DFT results

Q: What does r2SCAN give for RhNb5 (space group Cmmm)?
A: The V_zz(Rh) is 4.66 ×10²¹ V/m² and the Rh quadrupolar asymmetry parameter η_Q is 0.95.

Q: What does r2SCAN+rVV10 give for DyLiRb2Br6 (space group Fm-3m)?
A: The V_zz(Rb) is 0.00 ×10²¹ V/m², the V_zz(Li) is 0.00 ×10²¹ V/m², the V_zz(Dy) is 0.00 ×10²¹ V/m², the V_zz(Br) is 8.58 ×10²¹ V/m², the Br quadrupolar asymmetry parameter η_Q is 0.00 and the magnitude of the Br quadrupole coupling constant is 64.0 MHz.

Q: What does r2SCAN+rVV10 give for HgAgRb2Cl6 (space group P2_1/c)?
A: The V_zz(Rb) is -1.77 ×10²¹ V/m², the Rb quadrupolar asymmetry parameter η_Q is 0.79, the magnitude of the Rb quadrupole coupling constant is 5.70 MHz and the Rb NQR frequency ν_NQR (highest line) is 3.13 MHz.

Q: What does r2SCAN give for AuLiSe (space group Fddd)?
A: The V_zz(Li) is -0.079 ×10²¹ V/m², the Li quadrupolar asymmetry parameter η_Q is 0.86, the magnitude of the Li quadrupole coupling constant is 0.077 MHz, the Li NQR frequency ν_NQR (highest line) is 0.043 MHz, the V_zz(Se) is -20.2 ×10²¹ V/m² and the Se quadrupolar asymmetry parameter η_Q is 0.61.

Task: estimate the r2SCAN+rVV10 result for C12H8ClFN4O7 (space group P-1).
Answer: V_zz(Cl) 36.8 ×10²¹ V/m², Cl quadrupolar asymmetry parameter η_Q 0.15, magnitude of the Cl quadrupole coupling constant 72.6 MHz, Cl NQR frequency ν_NQR (highest line) 36.5 MHz, V_zz(F) 28.0 ×10²¹ V/m² and F quadrupolar asymmetry parameter η_Q 0.21

Q: What does r2SCAN give for GaNiY (space group P-62m)?
A: The V_zz(Y) is -1.81 ×10²¹ V/m², the Y quadrupolar asymmetry parameter η_Q is 0.44, the V_zz(Ga) is 1.30 ×10²¹ V/m², the Ga quadrupolar asymmetry parameter η_Q is 0.43, the magnitude of the Ga quadrupole coupling constant is 5.39 MHz and the Ga NQR frequency ν_NQR (highest line) is 2.78 MHz.

Task: estimate the r2SCAN+rVV10 result for SnK2Sb2Se6 (space group P-3).
Answer: V_zz(K) -0.58 ×10²¹ V/m², K quadrupolar asymmetry parameter η_Q 0.00, magnitude of the K quadrupole coupling constant 0.850 MHz, K NQR frequency ν_NQR (highest line) 0.425 MHz, V_zz(Sn) -1.06 ×10²¹ V/m² and Sn quadrupolar asymmetry parameter η_Q 0.00

Task: estimate the r2SCAN result for SnAg2Sc8 (space group C2/m).
Answer: V_zz(Ag) 3.60 ×10²¹ V/m², Ag quadrupolar asymmetry parameter η_Q 0.68, V_zz(Sn) 6.28 ×10²¹ V/m² and Sn quadrupolar asymmetry parameter η_Q 0.91

Q: What does r2SCAN give for NiCrCaP2 (space group I-4m2)?
A: The V_zz(P) is -2.54 ×10²¹ V/m² and the P quadrupolar asymmetry parameter η_Q is 0.86.

Q: What does r2SCAN give for NaCa3SbO6 (space group R-3c)?
A: The V_zz(Na) is -0.94 ×10²¹ V/m², the Na quadrupolar asymmetry parameter η_Q is 0.00, the magnitude of the Na quadrupole coupling constant is 2.36 MHz, the Na NQR frequency ν_NQR (highest line) is 1.18 MHz, the V_zz(Ca) is 2.27 ×10²¹ V/m² and the Ca quadrupolar asymmetry parameter η_Q is 0.89.

Task: estimate the r2SCAN result for ULa3O6Cl3 (space group P6_3/m).
Answer: V_zz(La) -3.09 ×10²¹ V/m², La quadrupolar asymmetry parameter η_Q 0.54, magnitude of the La quadrupole coupling constant 15.4 MHz, La NQR frequency ν_NQR (highest line) 3.19 MHz, V_zz(U) -105 ×10²¹ V/m² and U quadrupolar asymmetry parameter η_Q 0.00

Q: What does r2SCAN+rVV10 give for NpRbSe2 (space group R-3m)?
A: The V_zz(Rb) is -4.49 ×10²¹ V/m², the Rb quadrupolar asymmetry parameter η_Q is 0.02, the magnitude of the Rb quadrupole coupling constant is 14.5 MHz, the Rb NQR frequency ν_NQR (highest line) is 7.24 MHz, the V_zz(Se) is -0.37 ×10²¹ V/m² and the Se quadrupolar asymmetry parameter η_Q is 0.00.

Task: estimate the r2SCAN result for Pb2MnAlS5 (space group Cmc21).
Answer: V_zz(Mn) 1.96 ×10²¹ V/m², Mn quadrupolar asymmetry parameter η_Q 0.23, magnitude of the Mn quadrupole coupling constant 15.6 MHz, Mn NQR frequency ν_NQR (highest line) 4.65 MHz, V_zz(Al) -0.81 ×10²¹ V/m² and Al quadrupolar asymmetry parameter η_Q 0.70

Task: estimate the r2SCAN result for cementite-type Cr3C.
Answer: V_zz(C) -0.82 ×10²¹ V/m² and C quadrupolar asymmetry parameter η_Q 0.02

Task: estimate the r2SCAN result for Bi5Sn2O12 (space group C2/m).
Answer: V_zz(Sn) 7.91 ×10²¹ V/m² and Sn quadrupolar asymmetry parameter η_Q 0.26

Q: What does r2SCAN give for TiGeSi (space group Cmcm)?
A: The V_zz(Ti) is 0.22 ×10²¹ V/m², the Ti quadrupolar asymmetry parameter η_Q is 0.92, the magnitude of the Ti quadrupole coupling constant is 1.29 MHz, the Ti NQR frequency ν_NQR (highest line) is 0.251 MHz, the V_zz(Ge) is 14.9 ×10²¹ V/m² and the Ge quadrupolar asymmetry parameter η_Q is 0.26.

Q: What does r2SCAN give for Rh2LaGeN (space group Cmcm)?
A: The V_zz(Ge) is -4.42 ×10²¹ V/m², the Ge quadrupolar asymmetry parameter η_Q is 0.46, the magnitude of the Ge quadrupole coupling constant is 20.9 MHz, the Ge NQR frequency ν_NQR (highest line) is 3.43 MHz, the V_zz(N) is 3.46 ×10²¹ V/m² and the N quadrupolar asymmetry parameter η_Q is 0.20.

Task: estimate the r2SCAN+rVV10 result for BaAc2MnS5 (space group I4/mcm).
Answer: V_zz(Ba) -3.10 ×10²¹ V/m², Ba quadrupolar asymmetry parameter η_Q 0.00, magnitude of the Ba quadrupole coupling constant 17.7 MHz, Ba NQR frequency ν_NQR (highest line) 8.85 MHz, V_zz(Mn) -3.01 ×10²¹ V/m² and Mn quadrupolar asymmetry parameter η_Q 0.00

Q: What does r2SCAN give for InHg4Br (space group P-1)?
A: The V_zz(In) is 6.46 ×10²¹ V/m², the In quadrupolar asymmetry parameter η_Q is 0.48, the magnitude of the In quadrupole coupling constant is 121 MHz, the In NQR frequency ν_NQR (highest line) is 19.7 MHz, the V_zz(Br) is 7.35 ×10²¹ V/m² and the Br quadrupolar asymmetry parameter η_Q is 0.06.

Task: estimate the r2SCAN result for Pt5ZrSb (space group P4/mmm).
Answer: V_zz(Zr) -2.03 ×10²¹ V/m², Zr quadrupolar asymmetry parameter η_Q 0.00, magnitude of the Zr quadrupole coupling constant 8.62 MHz, Zr NQR frequency ν_NQR (highest line) 2.59 MHz, V_zz(Sb) -1.25 ×10²¹ V/m² and Sb quadrupolar asymmetry parameter η_Q 0.00

Q: What does r2SCAN give for Sn3AgBa4O12 (space group Im-3m)?
A: The V_zz(Ag) is 11.7 ×10²¹ V/m², the Ag quadrupolar asymmetry parameter η_Q is 0.00, the V_zz(Ba) is -1.52 ×10²¹ V/m², the Ba quadrupolar asymmetry parameter η_Q is 0.23, the magnitude of the Ba quadrupole coupling constant is 8.68 MHz and the Ba NQR frequency ν_NQR (highest line) is 4.38 MHz.

Task: estimate the r2SCAN+rVV10 result for RbBr2Cl (space group R3m).
Answer: V_zz(Rb) 2.04 ×10²¹ V/m², Rb quadrupolar asymmetry parameter η_Q 0.01, magnitude of the Rb quadrupole coupling constant 6.59 MHz, Rb NQR frequency ν_NQR (highest line) 3.29 MHz, V_zz(Cl) 23.4 ×10²¹ V/m² and Cl quadrupolar asymmetry parameter η_Q 0.00

Q: What does r2SCAN give for naumannite (silver(I) selenide)?
A: The V_zz(Se) is -4.47 ×10²¹ V/m² and the Se quadrupolar asymmetry parameter η_Q is 0.81.

Task: estimate the r2SCAN result for V2CuTe4 (space group Pm).
Answer: V_zz(Cu) -1.46 ×10²¹ V/m², Cu quadrupolar asymmetry parameter η_Q 0.47, magnitude of the Cu quadrupole coupling constant 7.77 MHz and Cu NQR frequency ν_NQR (highest line) 4.03 MHz